{"formula": "YCoRh2Ga4", "sg": "R-3m, rhombohedral", "xc": "r²SCAN", "4d-projected local density of states at the Fermi level per eV per yttrium atom": 0.55, "3d-projected local density of states at the Fermi level per eV per cobalt atom": 0.57, "4d-projected local density of states at the Fermi level per eV per rhodium atom": 0.45, "4s-projected local density of states at the Fermi level per eV per gallium atom": 0.018, "4p-projected local density of states at the Fermi level per eV per gallium atom": 0.23}
{"formula": "LuCoGe", "sg": "Pnma, orthorhombic", "xc": "r²SCAN", "5d-projected local density of states at the Fermi level per eV per lutetium atom": 0.31, "4f-projected local density of states at the Fermi level per eV per lutetium atom": 0.003, "3d-projected local density of states at the Fermi level per eV per cobalt atom": 0.51, "4s-projected local density of states at the Fermi level per eV per germanium atom": 0.014, "4p-projected local density of states at the Fermi level per eV per germanium atom": 0.18}